B10La2Ni (Pbam)
functional: r²SCAN
ε″ (interband, 3 eV): 8.4
ε″ (interband, 5 eV): 8.3

La2MgO4 (I4/mmm), (103) surface, ending in half a plane of O over O and La
functional: r²SCAN
position of filled surface states above the valence band edge: 0.39 eV
tensile surface stress τ averaged over in-plane directions: -0.8 N/m

BeRh2Si (Fm-3m)
functional: r²SCAN
G: 121 GPa
Young's modulus: 313 GPa

CuO6Y3 (P-1)
functional: r2SCAN shifted to the HSE06 gap
refractive index n (λ → ∞): 2.17
high-frequency dielectric constant ε_∞: 4.72
index of refraction at 589 nm: 2.34
long-wavelength Δn: 0.401
Δn at 589 nm: 0.584
E_onset (direct absorption, α = 1/μm): 2.56 eV

CrF6In2Zn (I4/mmm)
functional: HSE
calculated minimum direct band gap: 3.09 eV

GaRh5Y6 (Immm)
functional: r²SCAN
calculated E_gap: 0.00 eV

Li3Na5O14Ti5 (P1)
functional: r²SCAN
electron effective mass m* along a direction tilted 5° from the reciprocal axis a*: 4.8 m_0
effective mass of electrons at an angle of 6° to [011]: 5.9 m_0
effective mass of electrons at an angle of 13° to [01−1]: 14 m_0

ClO4TmW (P-1)
functional: r²SCAN
elastic constant C11: 110 GPa
elastic constant C12: 79.5 GPa
elastic constant C13: 46.3 GPa
elastic constant C22: 144 GPa
elastic constant C23: 49.8 GPa
elastic constant C33: 105 GPa

Ti2Cr4C3As3 (C2/c)
functional: r²SCAN
electric field gradient V_zz at Ti: -1.21 ×10²¹ V/m²
EFG asymmetry (Ti): 0.65
magnitude of the Ti quadrupole coupling constant: 7.22 MHz
maximum titanium nuclear quadrupole resonance (NQR) frequency: 1.48 MHz

a-Si0.4N0.4O0.2
functional: r2SCAN+rVV10
remark: a learned potential made the glass
ε_∞: 3.45
static relative permittivity: 7.02

In2N4ScY (Pmm2)
functional: PET-OMat-S+D3(BJ) (machine-learned potential)
formation energy from the elements: -0.93 eV/atom

Sr2Ir (C2/m)
functional: r²SCAN
ε″ (interband, 0.5 eV): 34
ε″ (interband, 0.75 eV): 21
ε″ (interband, 1 eV): 17
ε″ (interband, 1.25 eV): 17
ε″ (interband, 1.5 eV): 15
ε″ (interband, 2 eV): 11

YSc5Se6 (C2/m)
functional: r²SCAN
Re(ε) at 633 nm: -3.9
imaginary part of the dielectric constant at a wavelength of 633 nm: 2.5

Cu2ZnGeTe3S (Cm), F on S's site, in the growth that favours it most
functional: r2SCAN+rVV10 with HSE06 band edges
formation energy at the VBM for charge state -1: 1.63 eV

Cs2S4Zn3(010) surface (Ibam)
functional: r2SCAN+rVV10
surface energy γ: 0.45 J/m^2

BiOS2Sb (Ima2), using the YBiOS2 cell parameters
functional: GGA-PBEsol
wavenumber of the lowest-lying optical phonon at the Brillouin zone centre (negative if imaginary): -106.6 cm^-1

B5F3Ga6O15 (P63/m)
functional: r²SCAN
B/G: 1.89
longitudinal sound velocity: 7.54 km/s
transverse wave speed c_T: 4.20 km/s
average acoustic velocity: 4.67 km/s
T_Debye: 653 K
amorphous limit of the lattice thermal conductivity: 2.0 W m-1 K-1

F6MoTlZn (Imma)
functional: r2SCAN+U
NN Zn–F separation: 1.95 Å
NN Mo–F separation: 2.06 Å
NN Tl–F separation: 2.56 Å

AuC2Ta3 (P63/mmc)
functional: r²SCAN
plasma frequency: 3.63 eV
root-mean-square Fermi velocity: 4.77 ×10⁵ m/s
ρ·λ: 18.8 ×10⁻¹⁶ Ω m²
ω_p,min: 3.49 eV
maximum plasma energy ħω_p: 3.69 eV
ρ_0λ along the best axis: 18.1 ×10⁻¹⁶ Ω m²

Ag2Yb3 (P4/mbm)
functional: r²SCAN
ε″ (interband, 3 eV): 4.7
ε″ (interband, 5 eV): 2.2

Mg4Al3GaS10 (Cm)
functional: rev-vdW-DF2
CBM effective mass: 0.32 m_0

BaIn6Pb2 (P4/mmm)
functional: AM05
remark: doubtful: it includes the strain energy of another functional's geometry
formation energy from the elements: -0.12 eV/atom

a-Ge29Se53Si18
functional: r2SCAN+rVV10
remark: a learned potential made the glass; this method failed its lab check; its conductivities tend to be low
κ_AF at 600 K: 0.174 W m-1 K-1

Mg4TeSe2S (P-4m2), Tm on Mg's site, site 2g at 0 0.5 0.61, in the growth that favours it most
functional: r2SCAN+rVV10 with HSE06 band edges
remark: further charges may be stable
formation energy at the VBM for charge state +1: -0.96 eV
formation energy at the VBM for charge state 0: 1.31 eV
formation energy at the VBM for charge state -1: 4.58 eV

Al2La2Pd3Pt (P3m1)
functional: r²SCAN
ε″ (interband, 0.5 eV): 84
ε″ (interband, 0.75 eV): 46
ε″ (interband, 1 eV): 30
ε″ (interband, 1.25 eV): 17
ε″ (interband, 1.5 eV): 11
ε″ (interband, 2 eV): 9.2

AlPtZr (P-62c)
functional: r²SCAN
formation energy from the elements: -1.14 eV/atom

AcPdP (P-6m2)
functional: HSE
calculated band gap with SOC: 0.00 eV

F9NaPu2 (Cc)
functional: r2SCAN+U
ΔE_hull: 0.0 meV atom⁻¹
density: 6.86 g cm⁻³

Hf2Al3C4 (P63/mmc)
functional: r²SCAN
elastic constant C11: 443 GPa
elastic constant C12: 121 GPa
elastic constant C13: 92.4 GPa
elastic constant C33: 376 GPa
elastic constant C44: 183 GPa

Au2ZnZr (Fm-3m)
functional: r²SCAN
average Bader volume of Zr: 13.2 Å^3
average Bader volume of Au: 22.4 Å^3
average Bader volume of Zn: 13.2 Å^3

Fe4O15Sr5W (C2/m)
functional: r2SCAN+U
ΔE_hull: 5 meV atom⁻¹
density: 6.03 g cm⁻³

MgZnSe2 (P-4m2)
functional: r2SCAN+rVV10
orientation-averaged linear CTE (1000 K): 7.1 ppm/°C
orientation-averaged linear CTE (1300 K): 7.1 ppm/°C